Computed values

formula  symmetry  system  theory  result
RbPuBr6  C2/m  -  r2SCAN+rVV10 shifted to the HSE06 gap  calculated onset above band gap 0.09 eV; onset of direct absorption at 10 per μm 1.79 eV; direct absorption at 589 nm 15 per μm; efficiency of an ideal solar cell 0.5 μm thick by direct absorption 29.4 %
hafnium digermanide (001)  No. 63  HfGe2 termination above HfGe2  r2SCAN  tensile surface stress averaged over directions 2.2 N/m